Within PBEsol, wurtzite GaAs (P63mc) is found to have a cell volume V of 90.93 Å³, a number of atoms in the cell of 4 and a volume per atom of 22.73 Å³.
AgCu(NH$_{3}$)$_{4}$(SCN)$_{3}$ (C2/m, no. 12) was studied in r²SCAN+rVV10, where its conventional cell volume (108 atoms) equals 1215 Å³.
PBr$_{2}$Cl (P-1, no. 2) was studied in r²SCAN+rVV10, where its unit cell volume (Z = 2) equals 243.3 Å³.
PdPtMn$_{2}$ (F-43m, no. 216) was studied in PBEsol (remark: not the ground state), where its cell volume (16 atoms) equals 229.1 Å³.